intermetallic Ti$_2$Au$_2$AlIn in No. 38
functional: SevenNet-0 (machine-learned potential)
unit cell volume: 210.5 Å³
number of formula units Z: 2

lithium zinc nitride Li$_5$Zn$_2$N$_3$ in No. 166
functional: r2SCANh
unit cell volume (hexagonal axes, Z = 6): 592.2 Å³